Simulation summary

With r²SCAN, we obtain for orthorhombic NbVCr in Imma a cell volume V (Z = 4) of 173.3 Å³ and a volume per atom of 14.44 Å³.

Calculations on CdZnSe2 in P-4m2 with Stillinger-Weber (force field) yield a cell volume V of 100.4 Å³ and a number of formula units Z of 1.

Calculations on Hg2SSe in P-4m2 with PBEsol yield a cell volume V of 109.2 Å³ and a number of formula units Z of 1.

Calculations on cubic Pb7GeTe8 in Fm-3m with r2SCAN+rVV10 yield a cell volume V of 2126 Å³, a number of formula units Z of 4 and a volume per atom of 33.22 Å³.

Calculations on trigonal SrAl2SiSn in P3m1 with LDA yield a cell volume V (5 atoms) of 120.2 Å³.

Calculations on monoclinic KNaIn2I3Br in Pm with r²SCAN yield a cell volume V of 318.8 Å³ and a number of formula units Z of 1.

Calculations on triclinic Sr2ScTaSi2O10 in P-1 with HSE06 yield a cell volume V (Z = 1) of 208.0 Å³ and a volume per atom of 13.00 Å³.

Calculations on trigonal GaInAs2 in P3m1 with PET-OMAD-S (machine-learned potential) yield a cell volume V of 204.1 Å³ and a number of formula units Z of 2.

With r2SCAN+U, we obtain for rhombohedral Tl2MnVCl6 in R-3 a cell volume V (hexagonal axes, 30 atoms) of 749.4 Å³.

With LDA, we obtain for AgIO3 in R3m a cell volume V (hexagonal axes) of 227.9 Å³, a number of atoms in the cell of 15 and a volume per atom of 15.19 Å³.

With r²SCAN, we obtain for Mo2SiO6 in P21 a cell volume V of 828.0 Å³ and a number of atoms in the cell of 72.

With SevenNet-0 (machine-learned potential), we obtain for cubic CrIrCoSn in F-43m a cell volume V (16 atoms) of 238.0 Å³.